Calculations on Li3TlCl6 (space group C2/m) with DFT-r2SCAN yield a mass density of 3.31 g/cc, an energy relative to competing phases of 21 meV/atom and an atomization energy per atom of 3.03 eV atom⁻¹.
With DFT-PBE, we obtain for GaAl3N4 (space group P3m1) an effective mass of electrons of 0.27 mₑ.
With an optimally tuned hybrid (PBE-based), we obtain for tetragonal KCuMoS4 (space group I-4) an optimally tuned short-range exact-exchange fraction of 19.0 % and a spread Ω of the Wannier function used in the optimal tuning of 2.42 Å².
Calculations on tetragonal KCu6Sn2 (space group P4/mmm) with DFT-r2SCAN yield an average volume per atom of 18.2 A^3/atom.
With r2SCAN+U, we obtain for orthorhombic MnAsO4 (space group Cmmm) a mass density of 5.31 g/cc and an energy relative to competing phases of 20 meV/atom.
Calculations on α-NaAlO2 (space group R-3m) with DD-r2SCANH yield a calculated E_gap of 9.10 eV.
Calculations on tetragonal Rb2SrTa2O7 (space group I4/mmm) with DFT-r2SCAN (remark: without LO-TO splitting) yield a maximum zone-center phonon frequency (no LO-TO splitting) of 799 cm^-1.
With DFT-r2SCAN, we obtain for trigonal Ba2SeCl2 (space group P-3m1) an ion-clamped dielectric constant of 3.57.